First-principles data

Ti2Ni7 [C2/m] by GGA-PBEsol → unit cell volume (Z = 2) 206.7 Å³
CdGaCuPt [F-43m] by MACE-MPA-0 (machine-learned potential) → unit cell volume 253.4 Å³, number of formula units Z 4
Al2Ru3Mn [P4/mmm] by GGA-PBEsol (remark: not the ground state) → unit cell volume (Z = 1) 77.89 Å³
InAl6N7 [R3m] by PET-OMat-S+D3(BJ) (machine-learned potential) → unit cell volume (hexagonal axes, 42 atoms) 467.2 Å³
hexagonal H4NF by PET-OMAD-S (machine-learned potential) → unit cell volume (Z = 2) 119.6 Å³
ZrHf2Se4Te2 [P-3m1] by vdW-DF2 → unit cell volume (9 atoms) 274.9 Å³, volume per atom 30.55 Å³
Ag4SrBa3Te6 [Cm] by OFR2 → unit cell volume (28 atoms) 885.3 Å³
Cu3Bi [Fm-3m] by GGA-PBEsol → unit cell volume 250.0 Å³, number of formula units Z 4, volume per atom 15.62 Å³
HgTlF3 [P6_3mc] by HSE → unit cell volume (Z = 2) 243.9 Å³, volume per atom 24.39 Å³
CdK2GeO4 [I-4] by GGA-PBEsol → unit cell volume 264.5 Å³, number of atoms in the cell 16
Ir4Bi3Sb2S3 [R3] by r²SCAN+rVV10 → unit cell volume (hexagonal axes) 726.5 Å³, number of atoms in the cell 36
AlCu5Ru [R3m] by r²SCAN → unit cell volume (hexagonal axes) 259.0 Å³, number of atoms in the cell 21, volume per atom 12.34 Å³